Calculated properties

Within r2SCAN+U, VFeO3 (space group P2_1/c) is found to have an electron density-of-states effective mass of 11 m_0, an electron effective density of states (Nc) at room temperature of 8.9e+20 cm^-3, a separation between the lowest conduction band and the next one of the same spin of 0.00 eV, a hole eff. mass of 27 m_0, a m_h* (DOS) of 13 m_0 and an effective valence band density of states (300 K) of 1.2e+21 cm^-3.
Within r2SCAN+rVV10, CH7ClCuN2O6 (space group Pnma) is found to have an electron density-of-states effective mass of 13 m_0, an electron effective density of states (Nc) at room temperature of 1.1e+21 cm^-3, a separation between the lowest conduction band and the next one of the same spin of 0.00 eV, a hole eff. mass of 9.4 m_0, a m_h* (DOS) of 10 m_0 and an effective valence band density of states (300 K) of 8.1e+20 cm^-3.
Within r²SCAN, Cu2CaF11 (space group I4/mcm) is found to have an electron density-of-states effective mass of 8.7 m_0, an electron effective density of states (Nc) at room temperature of 6.4e+20 cm^-3, a separation between the lowest conduction band and the next one of the same spin of 0.16 eV, a hole eff. mass of 3.7 m_0, a m_h* (DOS) of 15 m_0 and an effective valence band density of states (300 K) of 1.5e+21 cm^-3.
Within r2SCAN+U+rVV10, pyrochroite Mn(OH)2 (space group P-3m1) is found to have an electron density-of-states effective mass of 0.42 m_0, an electron effective density of states (Nc) at room temperature of 6.8e+18 cm^-3, a separation between the lowest conduction band and the next one of the same spin of 2.18 eV, a hole eff. mass of 14 m_0, a m_h* (DOS) of 23 m_0 and an effective valence band density of states (300 K) of 2.9e+21 cm^-3.
KTlCdF4 (space group I4mm) was studied in r²SCAN, where its electron density-of-states effective mass equals 3.5 m_0, its electron effective density of states (Nc) at room temperature equals 1.6e+20 cm^-3, its CB1–CB2 separation equals 1.75 eV, its hole eff. mass equals 2.3 m_0, its m_h* (DOS) equals 7.5 m_0 and its effective valence band density of states (300 K) equals 5.1e+20 cm^-3.
Ga3Ba3N5 (space group C2/c) was studied in r²SCAN, where its electron density-of-states effective mass equals 0.34 m_0, its electron effective density of states (Nc) at room temperature equals 5e+18 cm^-3, its CB1–CB2 separation equals 0.37 eV, its hole eff. mass equals 2.7 m_0, its m_h* (DOS) equals 2.5 m_0 and its effective valence band density of states (300 K) equals 9.7e+19 cm^-3.
Within r²SCAN, PbLi2SiSe4 (space group Cm) is found to have an electron density-of-states effective mass of 1.1 m_0, an electron effective density of states (Nc) at room temperature of 3e+19 cm^-3, a CB1–CB2 separation of 0.51 eV, a hole eff. mass of 0.67 m_0, a m_h* (DOS) of 0.83 m_0 and an effective valence band density of states (300 K) of 1.9e+19 cm^-3.
C10H11NO3S (space group P-1) was studied in r2SCAN+rVV10, where its electron density-of-states effective mass equals 21 m_0, its electron effective density of states (Nc) at room temperature equals 2.3e+21 cm^-3, its CB1–CB2 separation equals 0.06 eV, its hole eff. mass equals 6.1 m_0, its m_h* (DOS) equals 7.1 m_0 and its effective valence band density of states (300 K) equals 4.7e+20 cm^-3.